a-Hf₀.₉La₀.₁O₁.₉₅/4H-SiC gate stack by r2SCAN with hybrid band edges (remark: a learned potential made the glass) => hole injection barrier 2.17 eV
crystalline ScTiN2 on amorphous HfO2 with 4.5 O/nm² between them by r2SCAN with HSE06 band edges (remark: a learned potential made the glass; doubtful) => Schottky barrier to the valence band 3.07 eV
Mo3Lu on amorphous SiO2 by r2SCAN with HSE06 band edges (remark: a learned potential made the glass; doubtful) => Schottky barrier to the valence band 5.698 eV
a-HfO₂ covered by Co₃Sc by r2SCAN with HSE06 band edges (remark: a learned potential made the glass; doubtful) => Schottky barrier to the valence band 4.19 eV
a-B₀.₈Si₀.₂O₁.₆/4H-SiC gate stack by r2SCAN with hybrid band edges (remark: a learned potential made the glass) => hole injection barrier 3.493 eV
a-Al₀.₇Zr₀.₃O₁.₆₅/GaN gate stack by r2SCAN with hybrid band edges (remark: a learned potential made the glass) => hole injection barrier 1.457 eV
single-layer PbI₂/Ti₃C₂Cl₂ interface by r2SCAN+rVV10 with HSE06 band edges (remark: this method failed a lab check: a barrier's change between two contacts, against spectra) => Schottky barrier to the valence band 2.266 eV
a-HfO₂ covered by Ga by r2SCAN with HSE06 band edges (remark: a learned potential made the glass; doubtful) => Schottky barrier to the valence band 3.977 eV
a-SiO₂ covered by Cr₃Re by r2SCAN with HSE06 band edges (remark: a learned potential made the glass; doubtful) => Schottky barrier to the valence band 5.195 eV
Fm-3m Al(111) on R-3m Bi2GeTe4(0001) by r2SCAN+rVV10 with HSE06 band edges (remark: this method failed a lab check: a barrier's change between two metals on one substrate) => Schottky barrier to the valence band 0.767 eV
amorphous Hf0.8Sm0.2O1.9 on GaN by r2SCAN with hybrid band edges (remark: a learned potential made the glass; 4f levels left out) => hole injection barrier 1.257 eV
Pnma Co2Si(101) on Fm-3m PbSe(111) by r2SCAN+rVV10 with HSE06 band edges (remark: this method failed a lab check: a barrier's change between two metals on one substrate) => Schottky barrier to the valence band 0.653 eV
BaTi on amorphous HfO2 by r2SCAN with HSE06 band edges (remark: a learned potential made the glass; doubtful) => Schottky barrier to the valence band 4.63 eV
a-Ga₀.₈Si₀.₂O₁.₆/4H-SiC gate stack by r2SCAN with hybrid band edges (remark: a learned potential made the glass) => hole injection barrier 2.963 eV
amorphous Ti0.9Zr0.1O2 on GaP by r2SCAN with hybrid band edges (remark: a learned potential made the glass; this method failed its lab check) => hole injection barrier 2.413 eV
a-HfSiO₄ covered by AlW by r2SCAN with HSE06 band edges (remark: a learned potential made the glass; doubtful) => Schottky barrier to the valence band 4.80 eV
a-HfO₂ covered by crystalline TaTi, with 2 interfacial O atoms per nm² by r2SCAN with HSE06 band edges (remark: a learned potential made the glass; doubtful) => Schottky barrier to the valence band 4.35 eV
a-Al₂O₃ covered by crystalline TaC by r2SCAN with HSE06 band edges (remark: a learned potential made the glass; doubtful) => Schottky barrier to the valence band 4.597 eV
a-HfO₂ covered by Cd₃Al by r2SCAN with HSE06 band edges (remark: a learned potential made the glass; doubtful) => Schottky barrier to the valence band 4.256 eV
a-Al₀.₅Si₀.₅O₀.₃₉N₀.₉₁/GaN gate stack by r2SCAN with hybrid band edges (remark: a learned potential made the glass) => hole injection barrier -0.49 eV
a-ZrO₂ covered by crystalline Ta₃AlN₄, with 2 interfacial O atoms per nm² by r2SCAN with HSE06 band edges (remark: a learned potential made the glass; doubtful) => Schottky barrier to the valence band 3.804 eV
a-HfO₂ covered by largely disordered Ba₃Ir by r2SCAN with HSE06 band edges (remark: a learned potential made the glass; doubtful) => Schottky barrier to the valence band 4.672 eV
Ru3Zn on amorphous Al2O3 by r2SCAN with HSE06 band edges (remark: a learned potential made the glass; doubtful) => Schottky barrier to the valence band 4.023 eV
amorphous Be0.8In0.2O1.1 on GaN by r2SCAN with hybrid band edges (remark: a learned potential made the glass) => hole injection barrier 1.604 eV
a-HfSiO₄ covered by crystalline MoW, with 7 interfacial O atoms per nm² by r2SCAN with HSE06 band edges (remark: a learned potential made the glass; doubtful) => Schottky barrier to the valence band 3.635 eV
single-layer BiOI/ZrTe₂ interface by r2SCAN+rVV10 with HSE06 band edges (remark: this method failed a lab check: a barrier's change between two contacts, against spectra) => Schottky barrier to the valence band 1.86 eV
a-HfO₂ covered by crystalline MoNi, with 7 interfacial O atoms per nm² by r2SCAN with HSE06 band edges (remark: a learned potential made the glass; doubtful) => Schottky barrier to the valence band 2.939 eV
crystalline NbZr on amorphous Al2O3 by r2SCAN with HSE06 band edges (remark: a learned potential made the glass; doubtful) => Schottky barrier to the valence band 4.792 eV
largely disordered Ba3Ru on amorphous Al2O3 with 4.5 O/nm² between them by r2SCAN with HSE06 band edges (remark: a learned potential made the glass; doubtful) => Schottky barrier to the valence band 5.291 eV
a-ZrO₂ covered by BiHf by r2SCAN with HSE06 band edges (remark: a learned potential made the glass; doubtful) => Schottky barrier to the valence band 4.25 eV
a-Sr₀.₈Dy₀.₂O₁.₁/GaN gate stack by r2SCAN with hybrid band edges (remark: a learned potential made the glass; 4f levels left out) => hole injection barrier 0.129 eV
Ta3V on amorphous ZrO2 by r2SCAN with HSE06 band edges (remark: a learned potential made the glass; doubtful) => Schottky barrier to the valence band 3.86 eV